DFT results

Ti<sub>2</sub>AgAl<sub>3</sub> (Cmmm, orthorhombic), (010) biaxial strain, ε<sub>∥</sub> = +1.5%, ε<sub>⊥</sub> = 0
functional: r²SCAN
remark: without LO-TO splitting
highest optical phonon frequency at Γ: 322 cm^-1

Pd9Ni2Se (P4/mmm)
functional: MACE-MPA-0 (machine-learned potential)
remark: without LO-TO splitting
highest optical phonon frequency at Γ: 208 cm^-1